Computed values

Au$_2$Pd$_3$Mn$_3$ (#65) by r2SCAN + spin-orbit coupling -> magnetic polarization J (spin only) 0.47 T